Simulation summary

Task: estimate the DFT (r2SCAN) result for the (100) surface of UAu2Al (Pnma) (ending in 2 Au over Al).
Answer: directionally averaged tensile surface stress 1.6 N/m